When Ba3 I3 Sb1 in Pm$\bar{3}$m is calculated with r2SCAN+rVV10, the highest hole effective mass in any crystal direction is 0.42 m_e, the splitting between the top two valence bands at the VBM is 0.00 eV, the smallest splitting between the lowest and next conduction bands near the conduction band minimum is 0.00 eV, the minimum splitting between the top two valence bands near the VBM is 0.00 eV, the largest effective mass of either carrier type along any direction is 0.45 m_e and the heavier of the conduction- and valence-band DOS masses is 1.09 m_e.

When LiYS$_2$ (lithium yttrium sulfide) in P$\bar{3}$m1 is calculated with r²SCAN, the highest hole effective mass in any crystal direction is 5.54 m_e, the splitting between the top two valence bands at the VBM is 0.00 eV, the minimum vertical separation between the two lowest conduction bands near the CBM is 3.04 eV, the minimum splitting between the top two valence bands near the VBM is 0.00 eV, the energy of the lowest opposite-spin conduction state above the conduction band minimum is 0.00 eV and the abs(E$_v$↑ − E$_v$↓) is 0.00 eV.

We ran r²SCAN on B1 Bi1 O3 in Cc and found that its highest hole effective mass in any crystal direction is 6.76 m_e, its splitting between the top two valence bands at the VBM is 1.15 eV, its smallest splitting between the lowest and next conduction bands near the conduction band minimum is 0.84 eV and its minimum splitting between the top two valence bands near the VBM is 0.64 eV.

When BaO (barium oxide) in F$\bar{4}$3m is calculated with r²SCAN, the highest hole effective mass in any crystal direction is 2.37 m_e, the splitting between the top two valence bands at the VBM is 0.00 eV, the smallest splitting between the lowest and next conduction bands near the conduction band minimum is 4.36 eV, the minimum splitting between the top two valence bands near the VBM is 0.00 eV, the energy of the lowest opposite-spin conduction state above the conduction band minimum is 0.00 eV and the abs(E$_v$↑ − E$_v$↓) is 0.00 eV.